Simulation summary

Crystal  Space group  Functional  Remark  Result
Hf3As2S3  P-62m  PBEsol  -  conventional cell volume (8 atoms) 158.3 Å³; volume per atom 19.79 Å³
YPd<sub>5</sub>Te  P4/mmm  r²SCAN  -  conventional cell volume (Z = 1) 128.4 Å³
Hf<sub>2</sub>W<sub>2</sub>C<sub>3</sub>  P-1  PBEsol  -  cell volume V 87.03 Å³; number of atoms in the cell 7
Rb<sub>2</sub>Hg<sub>3</sub>S<sub>4</sub>  Ibam  r²SCAN+rVV10  -  conventional cell volume (Z = 4) 981.4 Å³; volume per atom 27.26 Å³
NaLiGa2Te4  I-4  HSE06  -  unit cell volume 518.4 Å³; number of atoms in the cell 16
IrTeF<sub>7</sub>  P-1  r²SCAN+rVV10  -  conventional cell volume (Z = 2) 270.9 Å³; volume per atom 15.05 Å³
In<sub>2</sub>Bi<sub>3</sub>Sb  P-6m2  r²SCAN  doubtful: the k-mesh, or the interpolation on it, may be too coarse  unit-cell volume (6 atoms) 183.0 Å³; volume per atom 30.51 Å³
NbRu<sub>2</sub>Pt  Fm-3m  r²SCAN  -  unit cell volume (Z = 4) 242.7 Å³; volume per atom 15.17 Å³
NbTi<sub>3</sub>Sb<sub>2</sub>P<sub>2</sub>  P3m1  r²SCAN  -  unit cell volume 145.5 Å³; number of formula units Z 1; volume per atom 18.19 Å³
NaLi<sub>2</sub>Au<sub>3</sub>C<sub>6</sub>  R32  SevenNet-l3i5+D3(BJ) (machine-learned potential)  -  conventional cell volume (hexagonal axes, 36 atoms) 598.3 Å³
GeSb<sub>2</sub>Te<sub>4</sub>  R3m  LDA  -  unit cell volume (hexagonal axes, 21 atoms) 624.9 Å³; volume per atom 29.76 Å³
Ba<sub>2</sub>Pt  R-3m  r²SCAN  -  volume of the conventional unit cell (hexagonal axes) 413.7 Å³; number of formula units Z 3